crystal, space group, theory, remark, result
GaAl5P6, Pmm2, PET-OMat-S (machine-learned potential), -, conventional cell volume 250.6 Å³; number of formula units Z 1; volume per atom 20.88 Å³
AuIrVTa5, Pmm2, DFT (r2SCAN), -, cell volume (8 atoms) 134.5 Å³; volume per atom 16.81 Å³
CoAcC2, P41, r²SCAN+rVV10, -, unit-cell volume (Z = 4) 230.2 Å³; volume per atom 14.39 Å³
Pd3MnCa2Sb4, P-4m2, DFT (r2SCAN), -, cell volume (Z = 1) 227.7 Å³
AcTc4Sn2, Cmmm, DFT (r2SCAN), -, unit cell volume (Z = 2) 291.5 Å³; volume per atom 20.82 Å³
cubic magnesium metasilicate perovskite, -, DFT (r2SCAN), -, volume of the conventional unit cell 42.65 Å³; number of atoms in the cell 5; volume per atom 8.530 Å³
Mg2AuGa3, P63/mmc, DFT (r2SCAN), -, volume of the conventional unit cell (12 atoms) 212.8 Å³
PdZrGe, P63mc, OFR2, -, volume of the conventional unit cell (Z = 2) 104.8 Å³
CdPb2SeTe2, C2/m, PET-OMAD-S (machine-learned potential), -, unit cell volume 708.8 Å³; number of atoms in the cell 24; volume per atom 29.54 Å³
MnMg2I6, C2/m, rVV10, -, unit cell volume 619.1 Å³; number of formula units Z 2
cesium hexabromotungstate(IV) (Cs2WBr6), Fm-3m, MACE-MPA-0 (machine-learned potential), -, unit cell volume 1362 Å³; number of formula units Z 4; volume per atom 37.83 Å³
CdCaP8, P1, DFT (r2SCAN), -, unit cell volume (10 atoms) 220.1 Å³
AlSc4Y3N8, Pm, PET-OMat-S (machine-learned potential), -, volume of the conventional unit cell (16 atoms) 200.0 Å³
CrMn2Pd, Fm-3m, DFT (LDA), doubtful, cell volume (Z = 4) 195.9 Å³
Pb2Sr6SO, Fm-3m, DFT-PBEsol, -, unit cell volume 1225 Å³; number of formula units Z 4
Ba3SrSi8, P-3m1, DFT (r2SCAN), -, volume of the conventional unit cell 300.8 Å³; number of formula units Z 1
BST50 (BaSrTi2O6), P4/mmm, PET-OMAD-S (machine-learned potential), -, unit-cell volume 121.6 Å³; number of atoms in the cell 10; volume per atom 12.16 Å³
PdPtHfZn, F-43m, r²SCAN+D3(BJ)-ATM, -, unit-cell volume (Z = 4) 256.0 Å³; volume per atom 16.00 Å³
HfSc2N2, Immm, PET-OMat-S (machine-learned potential), -, unit cell volume (10 atoms) 140.9 Å³
TcAg2Cl6, Fm-3m, r²SCAN+rVV10, -, unit-cell volume 810.7 Å³; number of formula units Z 4
NaSbCl2F4, P-1, r²SCAN+rVV10, -, unit cell volume (Z = 1) 159.0 Å³; volume per atom 19.88 Å³
PtRu2CoSi4, Pm, DFT-PBEsol, -, unit cell volume (Z = 1) 105.4 Å³; volume per atom 13.18 Å³
boron monosulfide (BS), P63/mmc, BEEF-vdW, -, cell volume 43.53 Å³; number of atoms in the cell 4
AlInHf4C2, P-6m2, PET-OMat-S (machine-learned potential), -, unit cell volume 138.0 Å³; number of formula units Z 1
RbZn2BO3F2, R32, AM05, -, "cell volume V (hexagonal axes, 27 atoms) 463.6 Å³"
CsCl-type TlLa, -, DFT (r2SCAN), -, volume of the conventional unit cell (2 atoms) 62.92 Å³
Al7Pd2Y3, R-3m, rMS-RPBEl, -, volume of the unit cell (hexagonal axes) 688.6 Å³; number of atoms in the cell 36
HoNd2K3O6, C2/m, DFT (r2SCAN), -, unit cell volume (Z = 2) 409.9 Å³; volume per atom 17.08 Å³
Sc3Ag2AsTe4, R-3m, DFT (r2SCAN), -, cell volume (hexagonal axes) 753.6 Å³; number of atoms in the cell 30
RhRb3H6, Fm-3m, DFT (LDA), -, volume of the unit cell 608.2 Å³; number of atoms in the cell 40
zinc-blende BP, F-43m, PET-MAD-S 1.6 (machine-learned potential), -, unit cell volume 93.58 Å³; number of formula units Z 4
Al2B2PAs3, Cm, DFT (r2SCAN), -, cell volume V 280.2 Å³; number of formula units Z 2; volume per atom 17.51 Å³